First-principles data

Formula & Symmetry & Functional & n$_o$(589 nm) & Refractive index at 589 nm for light polarized along c \\
\hline
Ca3Cu2Zn2P4 & P-3m1 & r2SCAN shifted to the HSE06 gap & 3.80 & 3.50 \\